{"formula": "BaAl2Si2", "sg": "I4/mmm, #139", "xc": "r2SCAN meta-GGA", "optical absorption per unit volume of a small spherical particle in water between 400 and 700 nm [μm²/μm³]": 6.6, "optical absorption per unit volume of a small spherical particle in water between 700 and 1350 nm [μm²/μm³]": 4.4}
{"formula": "MoSi2-type Cr2Al", "case": "+2% uniaxial strain along [100], other dimensions held", "xc": "PET-OMat-S (machine-learned potential)", "lowest optical phonon frequency at Γ (imaginary shown as negative) [cm^-1]": 217.3}